Compound; Symmetry; Case; Functional; Remark; Result; measured
RhAl5; P-62m; -; LDA (VWN); -; density of states within about 0.2 eV of the Fermi level 0.549 states/eV per atom; -
α-Al2O3; R-3c; C on Al's site next to a vacancy of O; hybrid DFT (HSE06); "a lower state of C_Al–v_O(+4) may be missing; C_Al–v_O(+4) may not be converged; C_Al–v_O can rearrange into a lower defect; shallow levels aren't counted"; highest stable charge 4 e; -
ordered Ba0.5Sr0.5Ga2O4; P-31m; -; r²SCAN+D3(BJ)-ATM; -; calculated smallest direct gap 3.539 eV; -
Cu2HgSiSe3S; Cm; -; DFT (r2SCAN); -; "mean Bader charge (Cu) 0.46 e; mean Bader charge (Hg) 0.47 e; mean Bader charge (Si) 2.22 e; mean Bader charge (Se) -0.84 e; mean Bader charge (S) -1.08 e"; -
Na3Ta3WN8; R-3m; -; DFT (r2SCAN); -; "energy above hull 67 meV/atom; cohesive energy 5.81 eV/atom; density 8.00 g/cm³; formation energy with spin-orbit coupling -0.914 eV/atom"; -
wolframite-type ScTaO4; -; cobalt incorporated on the scandium sublattice; r²SCAN with HSE06 band edges; -; "zero phonon line (electron capture at charge 0) 3.50 eV; relaxation energy (electron capture at charge 0) 0.74 eV; mean phonon energy (electron capture at charge 0) 77 meV; lower bound on the Huang Rhys factor (electron capture at charge 0) 9.6; classical barrier to nonradiative capture (electron capture at charge 0) 2.57 eV; emission peak if radiative (electron capture at charge 0) 2.76 eV"; -
ScZr2Ge6; P6/mmm; -; PET-OMat-S (machine-learned potential); -; energy of formation -0.16 eV/atom; -
moganite (SiO2); -; interstitial silicon; hybrid DFT (HSE06); -; "transition level above valence band (+4/+2) 1.36 eV; transition level below conduction band (+4/+2) 6.41 eV; transition level above valence band (+2/0) 4.09 eV; transition level below conduction band (+2/0) 3.68 eV; transition level above valence band (0/-1) 5.50 eV; transition level below conduction band (0/-1) 2.27 eV"; -
L10 NiCu; P4/mmm; at 300 K; DFT (r2SCAN); "metallic, and in good metals electrons carry most of the heat; the lattice part leaves out scattering by electrons, so may be too high"; "lattice thermal conductivity (a) 22 W/(m K); lattice thermal conductivity (b) 22 W/(m K); lattice thermal conductivity (c) 24 W/(m K)"; -
R-3c Al2O3 (0001)/R-3c TeO3 (0001), coincidence cell 2; -; -; r²SCAN+rVV10 with HSE06 band edges; -; "valence offset (film less substrate) 0.0801 eV; conduction offset (film less substrate) 5.13 eV"; -
CuPt2S4; P2/m; -; DFT (r2SCAN); -; "electrons per atom (filled shells, Cu 3d) 9.7; band centre from the valence band top (filled shells, Cu 3d) -2.18 eV; electrons per atom (filled shells, Pt 5d) 8.4; band centre from the valence band top (filled shells, Pt 5d) -4.24 eV; electrons per atom (filled shells, S 3p) 4.5; band centre from the valence band top (filled shells, S 3p) -4.34 eV"; -
Y5Co2Te; I4/mcm; -; DFT (r2SCAN); -; states at the Fermi level 0.59 per eV per atom; -
Ca2PbBr6; C2/m; -; r²SCAN+rVV10; doubtful: it includes the strain energy of another functional's geometry; energy of formation -2.08 eV/atom; -
amorphous Al75Si25 oxynitride with 17% N; -; -; r²SCAN with HSE06's shift; a learned potential made the glass; "calculated Tauc gap 5.159 eV; refractive index at 633 nm 1.718"; -
TiNiSi4; R-3m; -; hybrid DFT (HSE06); -; energy of formation -0.35 eV/atom; -
alpha-Hg2Te2O7; -; -; DFT (r2SCAN); -; "bulk over shear modulus 2.45; longitudinal sound speed 3.98 km/s; transverse sound speed 2.05 km/s; mean sound speed 2.29 km/s; Debye temperature 286 K; minimum lattice thermal conductivity 0.79 W/(m K)"; -
GdV2O4; C2; -; r²SCAN+U; -; "electrons per atom (filled shells, O 2p) 5.0; band centre from the valence band top (filled shells, O 2p) -4.57 eV"; -
CaRuGa4; Pmma; -; DFT (r2SCAN); -; "mean Bader basin volume (Ca) 13.9 Å³; mean Bader basin volume (Ru) 20.2 Å³; mean Bader basin volume (Ga) 18.9 Å³"; -
Mg2Pd8Sb; C2/m; -; DFT (r2SCAN); -; "elastic constant (C11) 220 GPa; elastic constant (C12) 105 GPa; elastic constant (C13) 96.1 GPa; elastic constant (C22) 181 GPa; elastic constant (C23) 131 GPa; elastic constant (C33) 217 GPa"; -
Mg2ZnS3; Cc; T = 600 K; DFT (r2SCAN); -; "lattice thermal conductivity (a) 6.1 W/(m K); lattice thermal conductivity (b) 5.4 W/(m K); lattice thermal conductivity (c) 6.2 W/(m K)"; -
zinc-blende MgSe; F-43m; -; DD-r²SCANH with spin-orbit coupling; -; calculated band gap 4.48 eV; band gap = 4.05 eV (zinc blende, 300 K)
delafossite YCuO2; R-3m; -; DFT (r2SCAN); -; "energy above hull 21 meV/atom; cohesive energy 6.02 eV/atom; density 5.00 g/cm³"; -
Mo3Pt2N; P4132; -; DFT (r2SCAN); -; "shear modulus 141 GPa; Young's modulus 369 GPa"; -
Hf2IrB2; P4/mbm; -; DFT (r2SCAN); metallic, and in good metals electrons carry most of the heat; "bulk over shear modulus 1.39; longitudinal sound speed 5.71 km/s; transverse sound speed 3.46 km/s; mean sound speed 3.82 km/s; Debye temperature 486 K; minimum lattice thermal conductivity 1.3 W/(m K)"; -
La3Y13O24; C2; -; DFT (r2SCAN); -; "vibrational free energy (50 K) 57 meV/atom; vibrational free energy (100 K) 55 meV/atom; vibrational free energy (200 K) 46 meV/atom; vibrational free energy (298 K) 28 meV/atom; vibrational free energy (600 K) -64 meV/atom; vibrational free energy (1000 K) -242 meV/atom"; -
Ti2MoAu2; Cmmm; -; DFT (r2SCAN); -; states at the Fermi level 0.59 per eV per atom; -
Ag3Br5; P-1; -; r²SCAN+rVV10 shifted to the HSE06 gap; -; "calculated onset above band gap 0.18 eV; onset of direct absorption at 10 per μm 2.20 eV; efficiency of an ideal solar cell 0.5 μm thick by direct absorption 23.9 %"; -
Ti2VSe6; C2/m; -; hybrid DFT (HSE06); -; largest spin moment on one atom 1.664 μB; -
CoV2S4; C2/m; -; DFT (r2SCAN); -; "mean on site force constant (Co) 72 N/m; mean on site force constant (V) 174 N/m; mean on site force constant (S) 149 N/m"; -
Ba6Bi2AsSe; P21/c; -; r²SCAN+rVV10; -; energy of formation -1.37 eV/atom; -
RbCaSbI6; P312; -; DFT (PBEsol); -; volume 46.7 Å³/atom; -
ordered MgSe0.5Te0.5; P3m1; (0001) plane strained biaxially by -1.5%, remaining dimensions unchanged; QSGW; -; calculated smallest direct gap 3.747 eV; -